Computed values

1. CaYGaO4 (Pnma, no. 62): r2SCAN+U, scaled to measurement energy of Mn²⁺'s emission from r2SCAN+U 2.07 eV